First-principles data

Compound, Space group, Functional, Remark, Result
KScHf2O6, Amm2, GGA-PBE, -, volume of the unit cell 280.0 Å³; number of atoms in the cell 20
ScPdZnSn, F-43m, optB86b-vdW, -, volume of the unit cell (16 atoms) 285.1 Å³; volume per atom 17.82 Å³
MgGaSiN3, P21, HSE, -, volume of the unit cell 259.9 Å³; number of formula units Z 4
CaAu2F8, Pnnm, r²SCAN, -, volume of the unit cell 344.1 Å³; number of formula units Z 2
BaSrN2Cl, P-1, HSE, -, volume of the unit cell 217.9 Å³; number of formula units Z 2
NaCl, -, LDA, -, volume of the unit cell (Z = 4) 164.0 Å³
LaAgZnSb2, P3m1, r²SCAN, -, volume of the unit cell 135.8 Å³; number of atoms in the cell 5
Rb2Fe3HfF12, C2/m, PBE+U, -, volume of the unit cell (Z = 2) 643.7 Å³; volume per atom 17.88 Å³
Pb4CdSe3Te2, Cm, GFN1-xTB (tight binding), -, volume of the unit cell (Z = 2) 548.5 Å³
Zr2CrMnFe2, C2/m, r2SCAN+rVV10, doubtful, volume of the unit cell (Z = 2) 183.7 Å³
CdZnTe2, R3m, Stillinger-Weber (force field), -, "volume of the unit cell (hexagonal axes, 12 atoms) 372.2 Å³"
Ga3Al5O12, R3, r²SCAN, -, "volume of the unit cell (hexagonal axes, 60 atoms) 534.6 Å³"
Sr2CuO3, Immm, r2SCAN+U, -, volume of the unit cell (Z = 2) 174.0 Å³; volume per atom 14.50 Å³
TiIrRhAl, I-4m2, GGA-PBEsol, -, volume of the unit cell (8 atoms) 111.7 Å³
Sc5Co4Ge, P4/mmm, HSE, -, volume of the unit cell 169.6 Å³; number of atoms in the cell 10
CdPtSi, Pnma, GGA-PBEsol, -, volume of the unit cell (12 atoms) 198.7 Å³; volume per atom 16.56 Å³
ZnVF5, C2/c, r²SCAN, -, volume of the unit cell (Z = 4) 349.6 Å³
cubic perovskite SrNbO3, -, PET-OMAD-S (machine-learned potential), -, volume of the unit cell 64.97 Å³; number of formula units Z 1; volume per atom 12.99 Å³
Ti2Nb2CN3, Amm2, MACE-MPA-0 (machine-learned potential), -, volume of the unit cell (16 atoms) 169.5 Å³
KTlTe2, I-4, r2SCAN+rVV10, -, volume of the unit cell (Z = 8) 1082 Å³
EuTaN2, R-3m, r²SCAN, -, volume of the unit cell (hexagonal axes) 153.2 Å³; number of formula units Z 3
TeO2, Fdd2, r2SCAN+rVV10, -, volume of the unit cell (24 atoms) 367.8 Å³
Sc2TeS, P4/mmm, r2SCAN-L, -, volume of the unit cell (4 atoms) 87.22 Å³
Ba3Fe3O7, P4/mmm, r2SCAN+U, -, volume of the unit cell (Z = 1) 209.4 Å³
RbBr2, C2/m, r2SCAN+SOC, -, volume of the unit cell (12 atoms) 495.5 Å³
MgCd3S3Te, Pmn21, GGA-PBEsol, doubtful: two programs disagree under PBEsol, volume of the unit cell (16 atoms) 420.7 Å³
Li2ReSe3, R-3c, GGA-PBEsol, -, "volume of the unit cell (hexagonal axes, 36 atoms) 599.1 Å³"
In, Im-3m, optB88-vdW, -, volume of the unit cell 56.58 Å³; number of atoms in the cell 2
NaLi3Ta2Nb2O12, Cm, SevenNet-0+D3(BJ) (machine-learned potential), -, volume of the unit cell (40 atoms) 592.9 Å³
NaBaPO4, P3m1, r²SCAN, -, volume of the unit cell (14 atoms) 197.5 Å³; volume per atom 14.11 Å³
TiW3CN3, Pmm2, r2SCAN+SOC, -, volume of the unit cell (8 atoms) 80.49 Å³
Sr15LaAcHf15O48, P1, r2SCAN0, -, volume of the unit cell (Z = 1) 1102 Å³